Formula & Space group & System & Theory & Remark & Result & observed \\
\hline
Sc$_3$RhGaAl$_2$Sn$_2$ & - & film, in (010) orientation,, film thickness ca. 12 Å, Miller–Bravais indices {10-10} in the underlying hexagonal lattice & PBEsol+DMFT & - & electronic heat capacity coefficient γ 11.817 mJ/(mol K²) & - \\
Y$_3$Pd$_2$Si$_3$ & No. 63 & - & DFT (r2SCAN) & - & heat capacity at constant pressure at 300 K 191.2 J/(mol K); specific heat at 300 K 0.340 J/(g K); electrons part of heat capacity 1.6 J/(mol K) & - \\
Ti$_2$Ni$_9$In & No. 123 & - & DFT (r2SCAN) & - & energy above hull 18 meV/atom; cohesive energy 4.80 eV/atom; states at Fermi level 0.49 per eV per atom; unenhanced Sommerfeld coefficient 13.8 mJ/(mol K²); density 8.68 g/cm³ & - \\
HgCdS2 & R3m & - & r2SCAN+rVV10 & - & vibrational entropy (50 K) 42.0 J/(mol K); vibrational entropy (100 K) 77.2 J/(mol K); vibrational entropy (200 K) 129.6 J/(mol K); vibrational entropy (298 K) 165.6 J/(mol K); vibrational entropy (600 K) 232.8 J/(mol K); vibrational entropy (1000 K) 283.2 J/(mol K) & - \\
Sb$_{0.23}$Se$_{0.51}$S$_{0.26}$ glass & - & - & r2SCAN+rVV10 & a learned potential made the glass & vibrational entropy at 300 K 5.04 k_B per atom; zero-point energy 27.1 meV/atom & - \\
amorphous Sn39Al31Ga30 oxide & - & - & r2SCAN+rVV10 & a learned potential made the glass & vibrational entropy at 300 K 2.09 k_B per atom; zero-point energy 76.1 meV/atom & - \\
Zn2Si2AsP3 & C2 & - & r2SCAN, harmonic & - & ratio of the lowest phonon gap's upper edge to its lower (1 if there is no gap) by r2SCAN 1.16; zero-point energy by r2SCAN 50.1 meV per atom; vibrational entropy at 298 K by r2SCAN 196.0 J/(mol K) & - \\
Li$_2$MnF$_6$ & No. 164 & - & r2SCAN+U & - & isochoric heat capacity (50 K) 20.7 J/(mol K); isochoric heat capacity (100 K) 69.3 J/(mol K); isochoric heat capacity (200 K) 142.2 J/(mol K); isochoric heat capacity (298 K) 177.3 J/(mol K); isochoric heat capacity (600 K) 210.6 J/(mol K); isochoric heat capacity (1000 K) 219.6 J/(mol K) & - \\
BaAu$_2$Si$_2$ & No. 129 & - & DFT (r2SCAN) & - & energy above hull 65 meV/atom; cohesive energy 4.11 eV/atom; states at Fermi level 0.46 per eV per atom; unenhanced Sommerfeld coefficient 5.35 mJ/(mol K²); density 9.14 g/cm³; formation energy with spin-orbit coupling -0.494 eV/atom & - \\
2H-YCuO$_2$ & - & - & DFT (r2SCAN) & - & vibrational entropy (50 K) 10.0 J/(mol K); vibrational entropy (100 K) 30.4 J/(mol K); vibrational entropy (200 K) 67.6 J/(mol K); vibrational entropy (298 K) 97.6 J/(mol K); vibrational entropy (600 K) 159.6 J/(mol K); vibrational entropy (1000 K) 208.4 J/(mol K) & - \\
Y$_2$Pd$_6$As$_3$ & No. 189 & - & DFT (r2SCAN) & - & energy above hull 47 meV/atom; cohesive energy 4.61 eV/atom; states at Fermi level 0.38 per eV per atom; unenhanced Sommerfeld coefficient 9.8 mJ/(mol K²); density 8.60 g/cm³ & - \\
Ti$_3$SbO$_2$ & No. 164 & - & PBEsol+DMFT & - & electronic heat capacity coefficient γ 18.516 mJ/(mol K²) & - \\
BaInSi & No. 194 & - & DFT (r2SCAN) & - & energy above hull 70 meV/atom; cohesive energy 3.52 eV/atom; states at Fermi level 0.48 per eV per atom; unenhanced Sommerfeld coefficient 3.42 mJ/(mol K²); density 5.06 g/cm³ & - \\
Sc$_3$Au$_2$Al$_7$ & No. 166 & - & DFT (r2SCAN) & - & energy above hull 62 meV/atom; cohesive energy 4.22 eV/atom; states at Fermi level 0.39 per eV per atom; unenhanced Sommerfeld coefficient 11.0 mJ/(mol K²); density 5.60 g/cm³; formation energy with spin-orbit coupling -0.558 eV/atom & - \\
TaN & P-62m & - & DFT (r2SCAN) & - & isochoric heat capacity (50 K) 5.0 J/(mol K); isochoric heat capacity (100 K) 15.4 J/(mol K); isochoric heat capacity (200 K) 27.6 J/(mol K); isochoric heat capacity (298 K) 35.8 J/(mol K); isochoric heat capacity (600 K) 45.4 J/(mol K); isochoric heat capacity (1000 K) 48.2 J/(mol K) & heat capacity 41 J/(mol K) (ε, hexagonal) \\
Y2TaNi9 & P4/mmm & - & DFT (r2SCAN) & - & energy above hull 116 meV/atom; cohesive energy 5.07 eV/atom; states at Fermi level 0.23 per eV per atom; unenhanced Sommerfeld coefficient 6.5 mJ/(mol K²); density 9.26 g/cm³; formation energy with spin-orbit coupling -0.232 eV/atom & - \\
ordered SrSn$_{0.5}$Si$_{0.5}$ & No. 38 & - & DFT (r2SCAN) & - & energy above hull 41 meV/atom; cohesive energy 3.51 eV/atom; states at Fermi level 0.32 per eV per atom; unenhanced Sommerfeld coefficient 1.52 mJ/(mol K²); density 4.26 g/cm³; formation energy with spin-orbit coupling -0.631 eV/atom & - \\
Mg$_{13}$TeS$_{12}$ & No. 12 & - & r2SCAN, harmonic, at constant volume & - & harmonic heat capacity at 298 K by r2SCAN 588 J/(mol K) & - \\
Ge$_3$HfO$_8$ & No. 12 & - & DFT (PBEsol) & - & lowest optical phonon at the zone centre (negative if imaginary) 74.76 cm⁻¹; mean linear thermal expansion coefficient at 300 K 4.188 10⁻⁶/K; mean Grüneisen parameter at 300 K 0.948; heat capacity at constant pressure at 300 K 218.0 J/(mol K); entropy at 298.15 K 196.2 J/(mol K) & - \\
ZrNiIr & No. 194 & - & DFT (r2SCAN) & - & energy above hull 0.0 meV/atom; cohesive energy 6.53 eV/atom; states at Fermi level 0.53 per eV per atom; unenhanced Sommerfeld coefficient 3.75 mJ/(mol K²); density 12.66 g/cm³; formation energy with spin-orbit coupling -0.704 eV/atom & - \\
KNiF5 & Pna21 & - & r2SCAN, harmonic & - & ratio of the lowest phonon gap's upper edge to its lower (1 if there is no gap) by r2SCAN 1.18; zero-point energy by r2SCAN 57.0 meV per atom; vibrational entropy at 298 K by r2SCAN 175.0 J/(mol K) & - \\
Zn$_5$Al & No. 38 & - & DFT (r2SCAN) & - & energy above hull 43 meV/atom; cohesive energy 1.78 eV/atom; states at Fermi level 0.26 per eV per atom; unenhanced Sommerfeld coefficient 3.66 mJ/(mol K²); density 6.56 g/cm³ & - \\
Nb$_2$AuSn & No. 123 & - & DFT (r2SCAN) & - & energy above hull 33 meV/atom; cohesive energy 5.06 eV/atom; states at Fermi level 0.43 per eV per atom; unenhanced Sommerfeld coefficient 4.04 mJ/(mol K²); density 11.33 g/cm³; formation energy with spin-orbit coupling -0.196 eV/atom & - \\
Na$_3$NiF$_6$ & No. 14 & - & r2SCAN+U & - & isochoric heat capacity (50 K) 42 J/(mol K); isochoric heat capacity (100 K) 110 J/(mol K); isochoric heat capacity (200 K) 187 J/(mol K); isochoric heat capacity (298 K) 216 J/(mol K); isochoric heat capacity (600 K) 240 J/(mol K); isochoric heat capacity (1000 K) 246 J/(mol K) & - \\